First-principles data

NbCu<sub>3</sub> [Fm-3m]
functional: LAK
cell volume: 222.3 Å³
number of atoms in the cell: 16

Cu2InAlOSe3 [P1]
functional: r2SCAN+D3(BJ)-ATM
conventional cell volume: 156.6 Å³
number of atoms in the cell: 8

CsCl-type HfPt
functional: DFT (PBEsol)
unit cell volume: 35.78 Å³
number of atoms in the cell: 2

FrCs<sub>3</sub>Br<sub>4</sub>Cl<sub>4</sub> [Amm2]
functional: PET-MAD-S 1.6 (machine-learned potential)
cell volume V (24 atoms): 997.1 Å³

AgAlS<sub>2</sub> (silver aluminum sulfide) [P4<sub>2</sub>/m]
functional: DFT (r2SCAN)
cell volume (8 atoms): 221.3 Å³
volume per atom: 27.66 Å³

Fe2PdPt3Ni2 [Pmmm]
functional: MACE-MPA-0 (machine-learned potential)
cell volume: 109.9 Å³
number of formula units Z: 1

TlOsBr6 [C2/c]
functional: r2SCAN+rVV10
volume of the unit cell: 973.1 Å³
number of atoms in the cell: 32

Zn<sub>2</sub>CdS<sub>3</sub> [Cmc2<sub>1</sub>]
functional: Stillinger-Weber (force field)
unit-cell volume (24 atoms): 512.4 Å³

LaMn<sub>2</sub>Al<sub>2</sub> [I4/mmm]
functional: DFT (r2SCAN)
unit cell volume: 211.3 Å³
number of formula units Z: 2
volume per atom: 21.13 Å³

Au2AgCuIn2 [P-4m2]
functional: hybrid DFT (HSE06)
unit-cell volume (6 atoms): 128.0 Å³

Mn3BN [Cmcm]
functional: DFT (r2SCAN)
cell volume V: 195.8 Å³
number of atoms in the cell: 20

LiInSe<sub>2</sub> (lithium indium diselenide) [R-3m]
functional: DFT (PBE)
cell volume V (hexagonal axes): 265.3 Å³
number of formula units Z: 3

ScNbFe<sub>4</sub> [P-6m2]
functional: DFT (PBE)
unit-cell volume (12 atoms): 163.2 Å³
volume per atom: 13.60 Å³

rock-salt niobium carbide [Fm-3m]
functional: PET-MAD-S 1.6 (machine-learned potential)
volume of the unit cell (Z = 4): 91.14 Å³

Bi<sub>2</sub>Se<sub>3</sub> (bismuth selenide) [C2/c]
functional: rev-vdW-DF2
unit-cell volume (Z = 16): 2425 Å³

MgZr<sub>3</sub>Pt<sub>2</sub>PdAl<sub>2</sub> [Amm2]
functional: DFT (r2SCAN)
cell volume V: 326.3 Å³
number of formula units Z: 2
volume per atom: 18.13 Å³